Crystal; Symmetry; Method; Reflectance (450 nm) [%]; Reflectance (550 nm) [%]; Reflectance (633 nm) [%]; Reflectance (650 nm) [%]
Sn3Rh6SrSb; P-6m2; r2SCAN meta-GGA; 47; 50; 55; 56
CuSr2SbP; Cmc21; r2SCAN+rVV10; 28; 33; 27; 26